Simulation summary

In3O4 (P-1)
functional: r²SCAN
volume: 13.7 Å³/atom

LaNi2PN (Cmcm)
functional: PET-MAD-S 1.6 (machine-learned potential)
volume: 13.6 Å³/atom